Calculated properties

compound	space group	case	theory	remark	result
trigonal ThSnI6	P-31c, No. 163	-	r2SCAN+rVV10 shifted to the HSE06 gap	-	refractive index at long wavelengths 2.41; electronic permittivity 5.79; refractive index at 589 nm 2.69; birefringence at long wavelengths 0.019; birefringence at 589 nm 0.051; onset of direct absorption at 1 per μm 2.71 eV
Nb3Cu2Al	P4/mmm	-	DFT-r2SCAN	-	density 7.775 g/cm³; mean distance to the nearest neighbour 2.755 Å; lattice constant a 2.781 Å; lattice constant c 11.95 Å; mean distance from the Nb site to its 12 nearest neighbours 2.793 Å
BaCaGa4O8	Imm2	at 20 GPa	HISS	-	calculated band gap 6.3 eV
monoclinic Na2UPuN4	P2/m, No. 10	-	DFT-r2SCAN	-	volume 15 Å³/atom
orthorhombic CaMg2Au	Cmcm, No. 63	-	DFT-r2SCAN	-	vibrational free energy (50 K) 28 meV/atom; vibrational free energy (100 K) 23 meV/atom; vibrational free energy (200 K) 2 meV/atom; vibrational free energy (298 K) -31 meV/atom; vibrational free energy (600 K) -174 meV/atom; vibrational free energy (1000 K) -423 meV/atom
antiperovskite Sc3InC	Pm-3m, No. 221	-	r2SCAN + SOC	The undoped crystal's own electrons and holes change the coefficient by 10 μV/K or more up to 10²⁰ per cm³ at 300 K, up to 10²⁰ at 600 K and up to 10²¹ at 900 K, and the second set's often at heavier doping and lower temperature too. Those values, of which some even have their sign reversed, hang on the overlap, and on giving electrons and holes the same relaxation time. r2SCAN can close a real gap. HSE06 gives these bands no gap	undoped Seebeck coefficient (300 K) -38 μV/K; undoped Seebeck coefficient (600 K) -25 μV/K; undoped Seebeck coefficient (900 K) -11 μV/K
trigonal SrMgS2O8	P-3m1, No. 164	-	DFT-HSE06	-	calculated band gap 7.7 eV
tetragonal Cs2Na2STe	P4mm, No. 99	-	DFT-PBEsol	-	hole mass (harmonic mean over directions) 1.018 m_e; shear modulus (Hill average) 9.56 GPa; Young's modulus (Hill average) 24.55 GPa; elastic constant C11 34.23 GPa; elastic constant C12 7.00 GPa
perovskite NaFeF3	-	-	r2SCAN+U	-	bulk over shear modulus 2.81; longitudinal sound speed 5.30 km/s; transverse sound speed 2.60 km/s; mean sound speed 2.92 km/s; Debye temperature 379 K; minimum lattice thermal conductivity 1.1 W/(m K)
orthorhombic PdAgO2	Pmmm, No. 47	biaxial ε∥ = +2%, (001) plane	DFT-r2SCAN	without LO-TO splitting	top optical phonon 545 cm-1
Rb3BiO3	P213	-	DFT-r2SCAN	without LO-TO splitting	top optical phonon 600 cm-1
rhombohedral ScTi2Mo2Tc2	R-3m, No. 166	-	DFT-r2SCAN	-	mean energy of a set of vacancies 2.31 eV
trigonal Ti5Mo4	P-3m1, No. 164	biaxial ε∥ = -1.2%, (10-10) plane	DFT-HSE06	-	volume 16 Å³/atom
trigonal YGa4AlP6	P3m1, No. 156	-	vdW-DF3-opt1	-	hole mass (harmonic mean over directions) 0.345 m_e
HfN/O-terminated diamond(110)	-	-	DFT-r2SCAN	-	interface energy -1.81 J/m²
CsNaNpCl6	P-31c	-	r2SCAN+U	-	magnetisation 0.10 T
orthorhombic Nb2TaC3	Immm, No. 71	-	PBEsol+DMFT	-	largest lasting moment of a d shell in the paramagnet 0.077 μB; largest instantaneous moment of a d shell 1.655 μB; mass enhancement of the quasiparticles 1.045
cubic Cs4KHg3F12	Im-3m, No. 229	-	DFT-r2SCAN	-	nearest neighbours (Hg–F) 2.12 Å; nearest neighbours (K–F) 2.51 Å; nearest neighbours (Cs–F) 3.28 Å
tavorite-type LiNi(SO4)F	-	-	r2SCAN+U	-	calculated least direct gap 4.62 eV
Sr3CrN3	P63/m	holes	r2SCAN + SOC	The undoped crystal's own electrons and holes change the coefficient by 10 μV/K or more up to 10²⁰ per cm³ at 300 K, up to 10²¹ at 600 K and up to 10²¹ at 900 K, and the second set's often at heavier doping and lower temperature too. Those values, of which some even have their sign reversed, hang on the overlap, and on giving electrons and holes the same relaxation time. r2SCAN can close a real gap. HSE06 gives these bands no gap	Seebeck coefficient at 300 K (doping 1e+18 per cm³) -5 μV/K; Seebeck coefficient at 300 K (doping 1e+19 per cm³) -5 μV/K; Seebeck coefficient at 300 K (doping 1e+20 per cm³) -6 μV/K; Seebeck coefficient at 300 K (doping 1e+21 per cm³) -2 μV/K
elpasolite Cs2LiLuCl6	-	(110) slab, terminated by a half layer of Cl over Cs2LiLuCl2, from the bulk band edges	DFT-HSE06	-	surface ionization energy 8.5 eV
cubic Li6RuH8	Fm-3m, No. 225	-	r2SCAN + SOC	-	valence spin splitting 0.00 meV; valence spin splitting coefficient α 0.00 eV Å; conduction spin splitting 0.00 meV; conduction spin splitting coefficient α 0.00 eV Å
FrCrBr3	C2/m	-	DFT-HSE06	-	calculated least direct gap 2.56 eV; calculated band gap with spin-orbit coupling 2.56 eV
orthorhombic C17H18OS2	Iba2, No. 45	-	r2SCAN+rVV10 shifted to the HSE06 gap	-	onset of direct absorption at 1 per μm 4.56 eV; calculated onset above band gap 0.19 eV; onset of direct absorption at 10 per μm 4.89 eV; direct absorption at 589 nm 0.00 per μm; efficiency of an ideal solar cell 0.5 μm thick by direct absorption 0.0 %